Calculated properties

[r2SCAN meta-GGA] HoLiO8W2 in P2/c: formation enthalpy = -2.8 eV/atom
[HSE06 hybrid DFT] YNbGa in P4/nmm (remark: doubtful: it includes the strain energy of another functional's geometry): formation enthalpy = -0.5 eV/atom
[r2SCAN+U] AcCoO6Tc in P312: formation enthalpy = -2.2 eV/atom
[r2SCAN meta-GGA] VMn5Al4 in P4/mmm: formation enthalpy = -0.3 eV/atom
[r2SCAN+rVV10] C13H10N4O in P-1: formation enthalpy = 0.0 eV/atom
[r2SCAN+rVV10] AlBe6F30H4In4K6NNa4 in R3m: formation enthalpy = -2.9 eV/atom
[r2SCAN meta-GGA] AmB4O8 in C2/c: formation enthalpy = -2.7 eV/atom
[r2SCAN+rVV10] C11H11NO6 in P-1: formation enthalpy = -0.5 eV/atom
[SevenNet-l3i5 (machine-learned potential)] MoPtTi in Cmmm (remark: doubtful: it relaxed to a cell whose proportions differ from the given one's by over 8%): formation enthalpy = -0.5 eV/atom
[r2SCAN+rVV10] PdS5Ta2 in Cmcm: formation enthalpy = -1.0 eV/atom
[BEEF-vdW] Br2LaS2Sb in P2_1/c: formation enthalpy = -1.4 eV/atom
[optB86b-vdW] BiPd in P4/nmm: formation enthalpy = -0.1 eV/atom